{"formula": "K3O(NO2)", "sg": "I4cm", "xc": "r²SCAN", "remark": "without LO-TO splitting", "highest optical phonon frequency at Γ [cm⁻¹]": 1255}
{"formula": "Hf3Cu4Si4", "sg": "Immm", "case": "(100) surface, ending in Hf3Cu4Si4 over Hf3Cu4Si4", "xc": "r²SCAN", "outward displacement of the outermost Cu atoms relative to the slab centre [Å]": -0.02, "outward displacement of the outermost Si atoms relative to the slab centre [Å]": 0.12}